Calculated properties

triclinic W₃Hf₅O₁₉ in P1̄, #2
functional: r2SCAN meta-GGA
cell volume V: 760.9 Å³
number of atoms in the cell: 54

monoclinic InScN₂ in P2/m, #10
functional: r2SCAN meta-GGA
cell volume V: 145.1 Å³
number of formula units Z: 3

LuRu3B2 in P6/mmm
functional: r2SCAN meta-GGA
cell volume V (Z = 1): 77.07 Å³

rhombohedral Cu₃Ni₂ in R3̄m, #166
functional: EAM (force field)
cell volume V (hexagonal axes, Z = 3): 171.7 Å³
volume per atom: 11.45 Å³

monoclinic AsFCl₂ in Cm, #8
functional: HSE06+D3(BJ)
remark: doubtful: it relaxed to a cell whose proportions differ from the given one's by over 8%
cell volume V: 207.3 Å³
number of formula units Z: 2
volume per atom: 25.91 Å³

trigonal Al₂MgGeO₆ in P3̄m1, #164
functional: DFT-LDA
cell volume V: 102.1 Å³
number of atoms in the cell: 10
volume per atom: 10.21 Å³

cubic RuLuNaH₆ in F4̄3m, #216
functional: mBEEF
cell volume V (Z = 4): 324.8 Å³

monoclinic ordered PbZnS₁.₅Te₀.₅ in Pm, #6
functional: HISS
cell volume V: 210.6 Å³
number of atoms in the cell: 8

monoclinic GaH₂P₃O₁₀·2H₂O in P2/c, #13
functional: r2SCAN+rVV10
cell volume V: 445.7 Å³
number of atoms in the cell: 44

monoclinic ZnHg₃Se₃Te in Pm, #6
functional: PET-OMat-S (machine-learned potential)
cell volume V: 243.2 Å³
number of formula units Z: 1
volume per atom: 30.39 Å³

cubic Cd₄MgCa in F4̄3m, #216
functional: r2SCAN meta-GGA
cell volume V: 565.9 Å³
number of formula units Z: 4

orthorhombic SnVS₄ in Imma, #74
functional: DFT (PBEsol)
cell volume V: 501.5 Å³
number of formula units Z: 4

tetragonal RbCl₂ in I4/mmm, #139
functional: r2SCAN meta-GGA
cell volume V: 423.5 Å³
number of formula units Z: 4

orthorhombic CuCo₂NbTi in Pmc2₁, #26
functional: SOGGA
cell volume V: 130.9 Å³
number of formula units Z: 2

trigonal AlFe₈Nb₃ in P3m1, #156
functional: r2SCAN meta-GGA
cell volume V (12 atoms): 160.4 Å³
volume per atom: 13.37 Å³

trigonal Ni₂PtSi₆ in P3̄m1, #164
functional: SCAN
cell volume V: 125.5 Å³
number of formula units Z: 1